First-principles data

| Crystal | Symmetry | System | experimental value | Method | Remark | Result |
|---|---|---|---|---|---|---|
| orthorhombic Fr2Pd3Te4 (francium palladium telluride) | Fmmm, no. 69 | - | - | DFT-HSE06 | - | computed minimum vertical band gap 1.608 eV |
| V2MoO8 | Cmm2 | +2% uniaxial strain along [001], other dimensions held | - | DFT-r2SCAN | - | strain-induced change in total energy 0.688 meV per atom; longitudinal stress in uniaxial tension (+) or compression (−) 0.786 GPa |
| rhombohedral CdGa4As4Se | R3m, no. 160 | - | - | DFT-r2SCAN | - | effective mass of holes in the a–b plane 0.34 mₑ; hole eff. mass (c direction) 2.5 mₑ |
| monoclinic NbSbO4 | Pc, no. 7 | - | - | r2SCANh | - | heat of formation -2.21 eV atom⁻¹ |
| monoclinic Zr3N4 (zirconium nitride) | P2_1/m, no. 11 | - | Zr3N4 (cubic, I-43d): bulk modulus 224 GPa | DFT-PBEsol | - | bulk modulus 226 GPa |
| tetragonal Li4UO5 (lithium uranium oxide) | I4/m, no. 87 | - | - | r2SCAN+D4 | doubtful | reciprocal of the direction-averaged inverse hole effective mass 4.128 mₑ |
| zinc-blende SiGe | F-43m | vacancy of Si next to interstitial F, an ordered alloy | - | DFT-HSE06 | v_Si–F_i(-2) can rearrange into a lower defect; F_i can rearrange into a lower defect | pair binding energy (Fermi energy at the conduction band edge, isolated defects minus complex) 0.51 eV |
| orthorhombic FrCuMgSe2 (francium copper magnesium selenide) | Cmme, no. 67 | - | - | r2SCAN+rVV10 | - | electron effective mass 0.40 mₑ |
| monoclinic Tl2ReI2Cl4 | C2/m, no. 12 | - | - | r2SCAN+rVV10 | - | E above hull 16 meV per atom; cohesive energy Ec 3.20 eV atom⁻¹; theoretical density 6.12 g/cc; E_form (SOC) -0.831 eV atom⁻¹ |
| film of tetragonal CuAl2(110) on cubic ScF3(100) | - | - | - | r2SCAN+rVV10 | this method failed a lab check: work of separation | work of separation W_sep 0.62 J m⁻² |
| rhombohedral LaYSe2F2(01-15) surface | R-3m, no. 166 | - | - | r2SCAN+rVV10 | may be polar | surface energy per unit area 0.84 J m⁻² |
| triclinic Ba8Al10O5(BO3)12 | P-1, no. 2 | N_O defect, 2i, frac. coords. 0.2 0.85 0.33, growth conditions minimizing the defect's E_form | - | r2SCAN with HSE06 band edges | further charges may be stable | energy of formation for net charge 0 with the electron chemical potential at the VBM 2.53 eV; energy of formation for net charge -1 with the electron chemical potential at the VBM 5.25 eV |
| monoclinic TlNbOBr4 | C2, no. 5 | mobile electrons | - | HSE06 + SOC | - | peak τ-scaled power factor σS²/τ at room temperature 10 ×10¹⁰ W/(m K² s); peak τ-scaled power factor σS²/τ at 600 K 17 ×10¹⁰ W/(m K² s); peak τ-scaled power factor σS²/τ at 900 K 21 ×10¹⁰ W/(m K² s) |
| tetragonal TiRu5Si4 (titanium ruthenium silicide) | P4/mmm, no. 123 | (101) surface, 5.8 Å thick | - | DFT-PBEsol | - | workfunction 4.45 eV |
| V6WGe | Amm2 | - | - | DFT-r2SCAN | - | EFG Vzz (W) -12.9 ×10²¹ V/m²; EFG asymmetry parameter η at the W site 0.17; EFG Vzz (Ge) -2.78 ×10²¹ V/m²; EFG asymmetry parameter η at the Ge site 0.30; magnitude of the Ge quadrupole coupling constant 13.2 MHz; highest pure quadrupole resonance frequency of germanium 2.18 MHz |
| tetragonal AgAl3As2Te2 | P-4m2, no. 115 | H_i defect | - | DFT-HSE06 | further charges may be stable | ε(+/-) − Ev 0.37 eV; Ec − ε(+/-) 1.16 eV |
| triclinic CaFe2NpO6 (calcium iron neptunium oxide) | P1, no. 1 | - | - | r2SCAN+U | - | oxygen 2p occupation number per atom 4.9; band center ε_2p − E_VBM of occupied O states -3.75 eV |
| monoclinic Ga2O3 | - | (Hf_Ga + Mg_Ga) complex | - | DFT-r2SCAN | - | ε(+/0) − Ev -0.08 eV |
| tetragonal intermetallic Ti2RuGa2 | P4/mbm, no. 127 | - | - | DFT-r2SCAN | - | solar energy absorption of an opaque layer 42 %; visible light transmission (VLT) through a 10 nm film 15 %; bandwidth of hyperbolic dispersion 0.00 eV; mean imaginary part of the interband dielectric function from 800 to 2500 nm 38 |
| monoclinic Li5ReO6 (lithium rhenium oxide) | C2/m, no. 12 | - | - | DFT-HSE06 | - | clamped-ion dielectric permittivity ε(∞) 3.92; RI 1.98; birefringence Δn 0.063; optical reflectivity at photon energies below Eg 0.108; electronic contribution to the polarizability 12.1 Å³ per formula unit |
| orthorhombic Y2HfO5 (yttrium hafnium oxide) | Pnma, no. 62 | - | - | DFT-r2SCAN | - | shear modulus μ 66.4 GPa; tensile modulus 170 GPa; Poisson's ratio σ 0.28; theoretical density 6.39 g/cc; bulk modulus 130 GPa; universal anisotropic index 0.32 |
| La10Si8O3 | P6/mmm | - | - | DFT-r2SCAN | - | EFG Vzz (O) -6.52 ×10²¹ V/m²; EFG asymmetry parameter η at the O site 0.06; magnitude of the O quadrupole coupling constant 4.04 MHz; highest pure quadrupole resonance frequency of oxygen 1.21 MHz |
| film of hexagonal MoS2(0001) on tetragonal MnO2(110) | - | - | - | r2SCAN+rVV10 | - | work of separation W_sep 0.435 J m⁻²; shortest interfacial contact distance 3.01 Å; interface dipole Δ -1.68 eV |
| trigonal MnBPO4(OH)2 | P3_221, no. 154 | - | - | r2SCAN+U | - | EFG Vzz (B) -0.35 ×10²¹ V/m²; EFG asymmetry parameter η at the B site 0.83; magnitude of the B quadrupole coupling constant 0.347 MHz; highest pure quadrupole resonance frequency of boron 0.192 MHz; EFG Vzz (P) -2.13 ×10²¹ V/m²; EFG asymmetry parameter η at the P site 0.58 |
| monoclinic Y5ZrP6 (yttrium zirconium phosphide) | C2/m, no. 12 | - | - | DFT-r2SCAN | - | shear modulus μ 69.9 GPa; tensile modulus 170 GPa; Poisson's ratio σ 0.21; theoretical density 4.54 g/cc; bulk modulus 98.4 GPa; universal anisotropic index 0.42 |
| orthorhombic MgAlB4 (magnesium aluminum boride) | Immm, no. 71 | - | - | DFT-r2SCAN | - | average volume per atom 8.9 Å3/atom |
| orthorhombic TiNiAs (titanium nickel arsenide) | Pnma, no. 62 | - | - | r2SCAN+rVV10 | - | theoretical density 7.46 g/cc; E_hull (compound itself excluded from the hull) -47 meV per atom; cohesive energy Ec 5.14 eV atom⁻¹; N(EF) 0.65 per eV per atom |
| monoclinic intermetallic Zn2CoNi | C2/m, no. 12 | - | - | SevenNet-l3i5 (machine-learned potential) | - | bulk modulus 126 GPa |
| tetragonal CaPuV2O8 (calcium plutonium vanadium oxide) | I-4m2, no. 119 | - | - | r2SCAN+U | - | local magnetic moment on Pu 3.57 Bohr magnetons |
| orthorhombic BaCl2·H2O | Pnma, no. 62 | - | - | DFT-r2SCAN | - | vibrational free energy at 50 K 122 meV per atom; vibrational free energy at 100 K 119 meV per atom; vibrational free energy at 200 K 102 meV per atom; vibrational free energy at 298 K 77 meV per atom; vibrational free energy at 600 K -36 meV per atom; vibrational free energy at 1000 K -234 meV per atom |
| tetragonal intermetallic Ba2CaCu2 | P4/mbm, no. 127 | - | - | DFT-r2SCAN | - | N(EF) 0.58 per eV per atom |
| tungstenite (WS2) | P6_3/mmc, no. 194 | Ni_W defect, at the allowed chemical potentials that minimize its formation energy | - | r2SCAN+rVV10 with HSE06 band edges | - | energy of formation for net charge -4 with the electron chemical potential at the VBM 8.61 eV |